DFT results

compound	space group	functional	result
Ag2MgF4	Cmmm	r²SCAN	strongest infrared line wavenumber 400 1/cm; maximum IR mode intensity 249 km/mol; ΣI_IR 1400 km/mol; highest polar LO phonon frequency 517 1/cm
BaAgAu2Si	No. 123	r²SCAN	shear elastic modulus 11.7 GPa; elastic modulus 33.2 GPa; Poisson's ratio (μ) 0.42; crystal density 9.09 g/cm^3; bulk modulus B 65.8 GPa; universal elastic anisotropy index 13